formula & symmetry & case & functional & 50% thermal conductivity accumulation frequency at 100 nm grain size [cm⁻¹] & 90% thermal conductivity accumulation frequency at 100 nm grain size [cm⁻¹] \\
\hline
MgFeInO4 & Imma & calculated at 600 K & r²SCAN+U & 91 & 263 \\
Y2FeO5 & Pnma & at 600 K & r²SCAN+U & 75 & 261 \\